| Formula | Space group | System | Theory | Remark | Surface energy [J/m2] |
|---|---|---|---|---|---|
| TaSn2 (011) | #70 | - | LDA | - | 1.36 |
| L21 Co2MnAl (110) | - | Co2MnAl termination above Co2MnAl | r2SCAN | - | 2.36 |
| PbSnS2 (01-18) | #166 | - | r2SCAN | perhaps lowered by a distortion | 0.14 |
| C10H15CaNO9P2 (010) | #2 | 2 H (out of 3 H) termination above O, H, H (out of 3 H), H2O2, H, C2H and C4HO4 | r2SCAN+rVV10 | - | 0.29 |
| FeCoAl2 | P4/mmm | (112) surface | r2SCAN | - | 2.29 |
| Ti2ZnN (150) | #63 | - | r2SCAN | - | 1.78 |
| LaCuSi (20-23) | #194 | - | PBEsol | - | 1.27 |
| BaSb2Te4 (011) | #14 | - | r2SCAN | - | 0.27 |
| cesium borohydride (001) | #216 | 7.2-Å-thick slab | PET-OMAD-S (machine-learned potential) | - | 0.08 |
| Sr4AlRuO8 | Cmmm | (101) surface, ending in Sr4AlRuO8 over Sr4AlRuO8 | r2SCAN | - | 1.26 |
| NiTiTeO6 (210) | #102 | - | r2SCAN+U | may be polar | 1.36 |
| Nb2CS2 (0001) | #166 | - | r2SCAN | - | 0.04 |
| Ti3GaO (110) | #63 | 8.9-Å-thick slab | LDA | doubtful: it includes the strain energy of another functional's geometry | 2.42 |
| YAg8 (110) | #139 | 6.2-Å-thick slab | PBEsol | - | 1.02 |
| TaVCrC2 (11-20) | #160 | 8.9-Å-thick slab | optPBE-vdW | doubtful: it includes the strain energy of another functional's geometry | 3.12 |
| Ir2Ag (01-11) | #164 | - | r2SCAN | - | 1.85 |